monoclinic YInCl$_{6}$ (C2/c) by PET-MAD-S 1.6+D3(BJ) (machine-learned potential) → unit cell volume 906.1 Å³, number of atoms in the cell 32